## BBiY₃ (Pm3̄m, #221)
r2SCAN+rVV10 results
average atomic basin volume of yttrium from Bader analysis: 18.1 Å^3
average atomic basin volume of boron from Bader analysis: 23.3 Å^3
average atomic basin volume of bismuth from Bader analysis: 48.9 Å^3

## intermetallic CaAgAl₆ (P4/mmm, #123)
r2SCAN meta-GGA results
average atomic basin volume of calcium from Bader analysis: 14.9 Å^3
average atomic basin volume of silver from Bader analysis: 32.3 Å^3
average atomic basin volume of aluminum from Bader analysis: 18.1 Å^3

## NdS₂ (neodymium disulfide) (P4/nmm, #129)
r2SCAN meta-GGA results
average atomic basin volume of neodymium from Bader analysis: 17.7 Å^3
average atomic basin volume of sulfur from Bader analysis: 23.6 Å^3

## AuCsO₈S₂ (P2₁/c, #14)
r2SCAN meta-GGA results
average atomic basin volume of cesium from Bader analysis: 36.6 Å^3
average atomic basin volume of gold from Bader analysis: 18.4 Å^3
average atomic basin volume of sulfur from Bader analysis: 3.7 Å^3
average atomic basin volume of oxygen from Bader analysis: 16.2 Å^3